[r²SCAN] cubic SrMg [Pm-3m, no. 221]: Cv (T = 50 K) = 24.4 J/(mol K), Cv (T = 100 K) = 40.0 J/(mol K), Cv (T = 200 K) = 47.0 J/(mol K), Cv (T = 298 K) = 48.6 J/(mol K), Cv (T = 600 K) = 49.6 J/(mol K), Cv (T = 1000 K) = 49.8 J/(mol K)